First-principles data

## HfTi₅W₂Zn₄ [I4/mmm]
AM05 results
average DOS within approximately ±0.4 eV of the Fermi level: 0.869 states/eV per atom

## Ta₄BTe₈ [Pbam]
r2SCAN+rVV10 results
average self-force constant of Ta: 241 N/m
average self-force constant of B: 248 N/m
average self-force constant of Te: 123 N/m

## CaSc₃O₅ [Cmcm]
r²SCAN results
V/N: 12 Å^3/atom

## SbO(PO₄) [C2/c]
r²SCAN results
ΔE_hull: 0.0 meV/atom
E_coh per atom: 4.82 eV atom⁻¹
calculated density: 4.43 g/cm3
formation energy E_f calculated with spin–orbit coupling (SOC): -1.933 eV atom⁻¹

## KTl₂VO₄ [Pmn2₁]
r2SCAN+rVV10 results
⟨V_Bader⟩(K): 19.8 Å^3
⟨V_Bader⟩(Tl): 33.2 Å^3
⟨V_Bader⟩(V): 7.7 Å^3
⟨V_Bader⟩(O): 17.0 Å^3

## Y6SeO12 [R-3], at 300 K
r²SCAN results
a-axis lattice thermal conductivity: 5.3 W/m-K
κ_lat (b axis): 5.3 W/m-K
κL,c: 6.8 W/m-K

## Ac(NO₃)(OH)₂ [P2₁]
r2SCAN+rVV10 results
mean Bader charge on actinium atoms: 2.39 e
mean Bader charge on nitrogen atoms: 0.90 e
mean Bader charge on hydrogen atoms: 0.59 e
mean Bader charge on oxygen atoms: -0.90 e

## Rb₄TeHI [I4mm]
rMGGAC results
remark: doubtful
harmonic mean of the directional hole effective masses: 1.604 m0

## Sr6In2N [Fm-3m], (111) surface, ending in Sr3In over N
r²SCAN results
surface energy per unit area: 0.5 J/m2

## Sb in place of Si at the interface of WSi2(110) on Si(111), 1.95×10¹⁴ per cm²
HSE06 results
remark: a nearly equal site gives another shift; the contact is strongly strained; an idealized interface; the same calculation in r2SCAN failed its lab check
segregation energy from bulk Si: -0.71 eV
energy to transfer the dopant from the WSi₂ interior to the interface: -2.67 eV
solute partitioning energy from silicon into WSi₂: 1.96 eV

## Ta₂PtS₅ [Cmcm]
r2SCAN+rVV10 results
real part of the relative permittivity at 633 nm: 10
imaginary relative permittivity (2nk) at 633 nm: 6.4

## ZnNbF₆ [P312], +0.8% equibiaxial strain in (0001)
r²SCAN results
remark: without LO-TO splitting
highest-frequency Γ mode without LO–TO splitting: 614 cm-1

## UZr₂F₁₁ [Ibam]
r2SCAN+U shifted to the HSE06 gap results
theoretical blueshift of the absorption onset from the bandgap: 0.05 eV
direct absorption onset at α = 10 μm⁻¹: 2.48 eV
direct optical absorption coefficient α at λ = 589 nm: 1.4 per μm
ideal solar cell efficiency for a 0.5 μm thick absorber with direct absorption only: 18.1 %

## TbSF [P4/nmm], F vacancy, in the growth that favours it most
r2SCAN with HSE06 band edges results
charge-state +1 formation energy (EF at the VB maximum): -1.38 eV
charge-state 0 formation energy (EF at the VB maximum): 0.78 eV

## Cr2UTcO8 [Cmmm]
r2SCAN+U shifted to the HSE06 gap results
static index of refraction (electronic only): 2.76
electronic part of the relative permittivity (εel): 7.62
refractive index n (λ = 589 nm): 3.27
zero-frequency electronic birefringence Δn(0): 0.394
optical anisotropy Δn (589 nm): 0.613
direct absorption onset at α = 1 μm⁻¹: 1.95 eV

## HgThCl₆ [R3̄]
HSE06 results
theoretical minimum direct energy gap: 3.99 eV
theoretical Eg^SOC: 3.97 eV
theoretical smallest same-k valence-to-conduction gap with SOC: 3.97 eV

## Al₄Se₄BrClI₂ [P1], with the lattice vectors of Al₄Te₄BrClI₂
HSE06+D3(BJ) results
wavenumber of the lowest-lying optical phonon at the Brillouin zone centre (negative if imaginary): 25.24 cm-1

## TaAgZnIn [P4mm], on the lattice of ZrAgZnIn
PBEsol results
remark: without LO-TO splitting
highest-frequency Γ mode without LO–TO splitting: 179 cm-1

## NiTi₃Sn₂(PO₄)₆ [R3]
r2SCAN+U results
mean Bader charge on nickel atoms: 1.45 e
mean Bader charge on titanium atoms: 2.50 e
mean Bader charge on tin atoms: 1.54 e
mean Bader charge on phosphorus atoms: 3.90 e
mean Bader charge on oxygen atoms: -1.48 e

## LaHf₂Fe₉ [R3̄m]
r²SCAN results
La 5d partial density of states at the Fermi level per eV per La atom: 0.31
La 4f partial density of states at the Fermi level per eV per La atom: 0.056
Hf 5d partial density of states at the Fermi level per eV per Hf atom: 0.34
Fe 3d partial density of states at the Fermi level per eV per Fe atom: 0.42

## Tl₃NbS₄ [I4̄3m]
r2SCAN+rVV10 results
elastic constant C11: 58.1 GPa
elastic constant C12: 12.6 GPa
elastic constant C44: 2.1 GPa

## MoIrAl [Imma]
PBEsol+DMFT results
largest paramagnetic-state d-shell local moment at long times: 0.125 Bohr magnetons
max. d-shell μ_inst: 1.764 Bohr magnetons
mass enhancement m*/m: 1.076

## AgIn₃Sb₂Te₂ [P4̄m2]
GW (G₀W₀@HSE06) results
theoretical minimum direct energy gap: 0.53 eV
Z_VBM: 0.74
Z(CBM): 0.76

## MgCr₂Pt₉ [P4/mmm]
r²SCAN results
Cr 3d partial density of states at the Fermi level per eV per Cr atom: 1.12
Pt 5d partial density of states at the Fermi level per eV per Pt atom: 0.94

## Hf₃CuAl₃Si₂ [P6̄2m]
r²SCAN results
Hf-site Vzz: -2.52 ×10²¹ V/m²
EFG asymmetry (Hf): 0.95
magnitude of e²qQ/h at the Hf site: 205 MHz
highest Hf NQR frequency: 39.7 MHz
Cu-site Vzz: -1.95 ×10²¹ V/m²
EFG asymmetry (Cu): 0.00

## SrCaPt2Sn4 [Amm2]
r²SCAN results
imaginary part of the interband dielectric function at 0.5 eV: 28
imaginary part of the interband dielectric function at 0.75 eV: 31
imaginary part of the interband dielectric function at 1 eV: 19
imaginary part of the interband dielectric function at 1.25 eV: 15
imaginary part of the interband dielectric function at 1.5 eV: 15
imaginary part of the interband dielectric function at 2 eV: 16

## LaYGa₂O₆ [Pmc2₁]
HSE06 results
theoretical bandgap energy: 5.4 eV

## RbMgPuCl6 [P-31c]
r2SCAN+U results
unsigned on-site spin magnetic moment (Pu, w/ SOC): 4.56 Bohr magnetons
total spin moment M_spin with spin–orbit coupling (SOC): 4.86 μB per formula unit

## Pd₂Fe₃Co₂ [Cm], with the lattice vectors of Mn₂Fe₃Co₂
HSE06 results
magnetic moment per atom: 1.9 μB per atom

## ReCu₂Zn [P4/mmm]
r²SCAN results
average DOS within approximately ±0.4 eV of the Fermi level: 0.420 states/eV per atom

## Co₄Pd₃Ni [Immm]
r²SCAN results
V/N: 13 Å^3/atom

## MgNb₂Ru₃ [P4/mmm]
r²SCAN results
calculated density: 9.078 g/cm3
nearest-neighbor distance averaged over all atoms: 2.678 Å
lattice constant a: 3.154 Å
cell parameter along the c axis: 9.439 Å
mean Ru-site bond distance (CN = 12): 2.858 Å